{"compound": "PaPuP2", "space_group": "R-3m, rhombohedral", "method": "DFT-r2SCAN", "Fermi-level DOS including spin-orbit effects [per eV per atom]": 0.84}